Calculated properties

tetragonal Sc2Te (P4/nmm) by DFT (PBE) -> total magnetic moment per formula unit 0.00 Bohr magnetons
CaY2Mg5 (Cmmm) by r2SCAN meta-GGA -> total magnetic moment per formula unit 0.00 Bohr magnetons
monoclinic ZrSeS2 (P2_1/m) by HSE06+D3 -> total magnetic moment per formula unit 0.00 Bohr magnetons
Nb2CrFe3 (P63/mmc) by DFT-LDA -> total magnetic moment per formula unit 1.18 Bohr magnetons